Simulation summary

crystal; symmetry; theory; remark; result
Al3InSb2As2; Cmm2; PBE+D3; -; cell volume (16 atoms) 447.2 Å³
Nb₁₀Sn₇; P3̄1m, no. 162; PBEsol; -; cell volume (17 atoms) 326.1 Å³
Mn₂Hg₅Ga; Pbam, no. 55; HSE06; not the ground state; "unit cell volume 354.1 Å³; number of atoms in the cell 16; volume per atom 22.13 Å³"
weberite-type La₃TaO₇; -; MACE-MPA-0 (machine-learned potential); -; "unit-cell volume 670.3 Å³; number of formula units Z 4; volume per atom 15.23 Å³"
BaAuSn₃; I4mm, no. 107; PBEsol; -; "volume of the unit cell 277.5 Å³; number of formula units Z 2; volume per atom 27.75 Å³"
Lu₂Zr₂Se₇; Fd3̄m, no. 227; PBEsol; -; unit cell volume (88 atoms) 2266 Å³
stannite Cu₂HgSnSe₄; -; r2SCAN; -; unit cell volume (16 atoms) 395.4 Å³
ordered MgSe₀.₅Te₀.₅; I4̄2d, no. 122; BEEF-vdW; -; "volume of the conventional unit cell (16 atoms) 492.4 Å³; volume per atom 30.78 Å³"
cubic perovskite CsCaBr3; Pm-3m; PBEsol; -; "unit cell volume 180.0 Å³; number of formula units Z 1"
hcp Y; P63/mmc; PBEsol; -; unit cell volume (2 atoms) 62.50 Å³
YTaC2; R-3m; r2SCAN; -; "volume of the conventional unit cell (hexagonal axes) 157.8 Å³; number of atoms in the cell 12"
monoclinic KHoW₂O₈; -; HSE06; -; "cell volume V (48 atoms) 629.3 Å³; volume per atom 13.11 Å³"
YSc₃Sb₄; Cmmm, no. 65; SevenNet-l3i5 (machine-learned potential); -; "conventional cell volume 427.5 Å³; number of atoms in the cell 16; volume per atom 26.72 Å³"
LaCuZn; C2/m; r2SCAN; -; cell volume (12 atoms) 249.4 Å³
La₂SeF₂Cl₂; R3̄m, no. 166; HSE06+D3; -; unit cell volume (hexagonal axes, Z = 3) 480.4 Å³
SiAs₂O₅; P4̄2₁m, no. 113; PBE; -; "unit-cell volume 359.5 Å³; number of formula units Z 2; volume per atom 22.47 Å³"